DFT results

r²SCAN-L run on CaRhAs (P4_2/mmc) finished: conventional cell volume = 149.9 Å³, number of atoms in the cell = 6, volume per atom = 24.98 Å³
rVV10 run on Ba3Tb2P4S16 (Pbcn) finished: unit cell volume = 2523 Å³, number of formula units Z = 4, volume per atom = 25.23 Å³
PET-OMat-S+D3(BJ) (machine-learned potential) run on B3 ZnO finished: volume of the conventional unit cell (Z = 4) = 97.00 Å³
DFT (PBEsol) run on MgCd3O4 (Pm) finished: unit-cell volume = 241.5 Å³, number of formula units Z = 2, volume per atom = 15.09 Å³
DFT (r2SCAN) run on RhIrAl2 (Fm-3m) finished: unit cell volume (Z = 4) = 213.2 Å³
MACE-MPA-0+D3(BJ) (machine-learned potential) run on Ti2ZrS6 (P-3m1) finished: unit cell volume (Z = 1) = 180.7 Å³
HSE12s run on fluorite-type PtIn2 finished: unit cell volume = 261.8 Å³, number of atoms in the cell = 12
DFT (r2SCAN) run on Ti2Co2NiCuInGa (Pmm2) finished: unit-cell volume (8 atoms) = 107.6 Å³
SCAN+rVV10 run on hcp Mg finished: unit-cell volume (2 atoms) = 44.84 Å³
DFT (PBEsol) run on Heusler ScPd2Al (Fm-3m) finished: volume of the unit cell = 250.9 Å³, number of atoms in the cell = 16, volume per atom = 15.68 Å³
vdW-DF-cx run on BeCd3S2Se2 (R3m) finished: unit cell volume (hexagonal axes) = 573.9 Å³, number of atoms in the cell = 24
DFT (r2SCAN) run on PbCl2 (P21/m) finished: unit cell volume (6 atoms) = 178.8 Å³
PET-MAD-S 1.6 (machine-learned potential) run on Cu3Sn (I4/mmm) finished: cell volume = 112.7 Å³, number of formula units Z = 2
optB86b-vdW run on InGa2AlP4 (P-4m2) finished: cell volume V = 174.5 Å³, number of formula units Z = 1, volume per atom = 21.81 Å³
DFT (PBEsol) run on Li3H2F (P-3m1) finished: volume of the conventional unit cell (Z = 1) = 48.02 Å³
hybrid DFT (HSE06) run on PbCu2O3 (Pmmn) (remark: doubtful: it relaxed to a cell whose proportions differ from the given one's by over 8%) finished: unit cell volume (12 atoms) = 191.9 Å³
MS-B86bl run on HfSe (I4_1md) finished: cell volume (Z = 4) = 153.0 Å³
DFT (PBEsol) run on Ba2Al7Sn (P-4m2) finished: unit cell volume = 239.9 Å³, number of formula units Z = 1
DFT (r2SCAN) run on Ca5Mg3 (P4/mmm) finished: volume of the unit cell = 275.0 Å³, number of atoms in the cell = 8
DFT (r2SCAN) run on Mo2Mn4Ga3C3 (C2/c) finished: volume of the unit cell (48 atoms) = 590.9 Å³
BEEF-vdW run on NbPd3 (Pmmn) finished: cell volume = 127.1 Å³, number of atoms in the cell = 8, volume per atom = 15.89 Å³
r²SCAN+rVV10 run on BaCa2BiAs (P4mm) finished: volume of the conventional unit cell (5 atoms) = 199.5 Å³
hybrid DFT (HSE06) run on Li2MgSi (P-43m) finished: unit-cell volume (16 atoms) = 254.2 Å³
r²SCAN+D3(BJ)+SOC run on C6H4BCl3N2Te (C2/m) finished: unit-cell volume = 997.5 Å³, number of atoms in the cell = 68